compound	symmetry	functional	V_RPA [Å^3/atom]
KSbS2	C2/c	the RPA on the volume (on r2SCAN's orbitals)	28.55
Al3O4(OH)	C2	the RPA on the volume (on r2SCAN's orbitals)	7.94